Task: estimate the r²SCAN result for Ag2AlSn3Ge3 (Cmcm).
Answer: net magnetization 0.0 μB/atom